DFT results

Calculations on Sc6AsSe5 (space group C2/m) with DFT (r2SCAN) yield an atomic volume of 20.5 Å³/atom.

Calculations on Cs3K2IrO6 (space group C2/m, monoclinic) with DFT (r2SCAN) yield a Curie temperature (Tc) of 64 K, a mean-field ordering temperature of 94 K, a Curie–Weiss θ of 94 K and a magnon bandwidth W of 51 meV.

Calculations on Ag3FeV2O8 (space group C2/c, monoclinic) with r²SCAN+U yield an enthalpy of formation of -1.58 eV atom⁻¹.

With r²SCAN+rVV10, we obtain for La6AsTe5 (space group C2/m, monoclinic) a Drude plasma energy ħΩ_p of 3.44 eV, a r.m.s. Fermi speed of 5.21 ×10⁵ m/s, a ρλ of 22.5 ×10⁻¹⁶ Ω m², an ωp,min of 3.18 eV, a highest plasma frequency ωp in any direction of 3.62 eV and a best-axis ρλ of 20.7 ×10⁻¹⁶ Ω m².